Ca2F2O2 (P-3m1)
functional: r²SCAN+rVV10
mean electron effective mass: 1.18 m_e

Cl4In2Mn (Pbam)
functional: r²SCAN+U+rVV10
mean electron effective mass: 0.48 m_e

Cl8Ga2Hg (C2/m)
functional: r²SCAN+rVV10
mean electron effective mass: 0.98 m_e

YAcBi2O6 (R3)
functional: r2SCAN
mean electron effective mass: 1.00 m_e

C18H14BrN3O2S (P-1)
functional: r²SCAN+rVV10
mean electron effective mass: 7.00 m_e

Ca2MgS3 (P-3m1)
functional: r2SCAN
mean electron effective mass: 0.46 m_e

Al2As2CsO7Rb (Imm2)
functional: r2SCAN
mean electron effective mass: 1.20 m_e

Ac3N8P2Pa (P-3m1)
functional: r2SCAN
mean electron effective mass: 12.00 m_e

C13H6F3I2N (P2_12_12_1), under 2 GPa
functional: LDA
mean electron effective mass: 3.31 m_e

Br2HPm (R3m)
functional: r²SCAN+rVV10
mean electron effective mass: 1.50 m_e

IrO6PdSr3 (C2/c)
functional: r2SCAN
mean electron effective mass: 22.00 m_e

CsNaSrCl4 (P21/m)
functional: r²SCAN+rVV10
mean electron effective mass: 0.47 m_e

struvite-type TlMgPO4·6H2O
functional: r²SCAN+rVV10
mean electron effective mass: 1.10 m_e

CrO3W (P2_1/c)
functional: r²SCAN+U
mean electron effective mass: 3.50 m_e

AuCoS2 (P2/c)
functional: r2SCAN
mean electron effective mass: 0.21 m_e

CaMgSi (P4/nmm)
functional: r2SCAN
mean electron effective mass: 0.32 m_e

CsRbLa2O4 (P-6m2)
functional: r2SCAN
mean electron effective mass: 0.63 m_e

Cl4MgSr (I4_1/a)
functional: r²SCAN+rVV10
mean electron effective mass: 0.40 m_e

CsGaBP2O8(OH) (P21/c)
functional: r2SCAN
mean electron effective mass: 0.55 m_e

O6Se2Te (R3)
functional: r²SCAN+rVV10
mean electron effective mass: 0.66 m_e

Mg3Hg2ZnS6 (P3m1)
functional: r²SCAN+SOC
mean electron effective mass: 0.20 m_e

alpha-PbO2-type GeO2 (Pbcn)
functional: r2SCAN
mean electron effective mass: 0.25 m_e

AlGa4NP4 (P1), (001) in-plane biaxial strain of -0.8%
functional: AK13
mean electron effective mass: 0.41 m_e

BrCl2Cs (P6_3/mmc)
functional: mTASK
mean electron effective mass: 3.95 m_e